Computed values

V2Ti4C3N3 (space group P3m1) | PBEsol+DMFT | electronic heat capacity coefficient: 37.45 mJ/(mol K²)
cristobalite-like boron phosphate (BPO4) | r2SCAN | S_vib(50 K): 2.4 J/(mol K) | S_vib(100 K): 10.8 J/(mol K) | S_vib(200 K): 35.4 J/(mol K) | S_vib(298 K): 60.6 J/(mol K) | S_vib(600 K): 130.2 J/(mol K) | S_vib(1000 K): 196.2 J/(mol K)
BaNi₂Zn (space group Pmma) | r2SCAN | energy above hull (E_hull): 18 meV atom⁻¹ | cohesion energy: 3.33 eV atom⁻¹ | density of states at the Fermi energy: 0.61 per eV per atom | bare linear specific-heat coefficient γb: 5.80 mJ/(mol K²) | density: 6.56 g/cm^3
Pt₆GaSi (space group I4̄2m) | r2SCAN | energy above hull (E_hull): 44 meV atom⁻¹ | cohesion energy: 5.70 eV atom⁻¹ | density of states at the Fermi energy: 0.54 per eV per atom | bare linear specific-heat coefficient γb: 10.16 mJ/(mol K²) | density: 17.7 g/cm^3 | energy of formation including the spin-orbit interaction: -0.463 eV atom⁻¹
RaCe₂Te₃ (space group P3̄m1) | r²SCAN+rVV10 | energy above hull (E_hull): 32 meV atom⁻¹ | cohesion energy: 4.73 eV atom⁻¹ | density of states at the Fermi energy: 0.93 per eV per atom | bare linear specific-heat coefficient γb: 13.20 mJ/(mol K²) | density: 6.68 g/cm^3 | energy of formation including the spin-orbit interaction: -1.746 eV atom⁻¹
Nb₂V₃Ge (space group R3̄m) | r2SCAN | energy above hull (E_hull): 30 meV atom⁻¹ | cohesion energy: 5.40 eV atom⁻¹ | density of states at the Fermi energy: 0.92 per eV per atom | bare linear specific-heat coefficient γb: 13.02 mJ/(mol K²) | density: 7.59 g/cm^3
BaSrTeSe (space group R3m) | r²SCAN+rVV10 | S_vib(50 K): 30.4 J/(mol K) | S_vib(100 K): 79.2 J/(mol K) | S_vib(200 K): 142.4 J/(mol K) | S_vib(298 K): 180.8 J/(mol K) | S_vib(600 K): 250.0 J/(mol K) | S_vib(1000 K): 300.8 J/(mol K)
Ta₄Fe₄Si₇ (space group I4/mmm) | r2SCAN | S_vib(50 K): 20 J/(mol K) | S_vib(100 K): 88 J/(mol K) | S_vib(200 K): 240 J/(mol K) | S_vib(298 K): 360 J/(mol K) | S_vib(600 K): 602 J/(mol K) | S_vib(1000 K): 788 J/(mol K)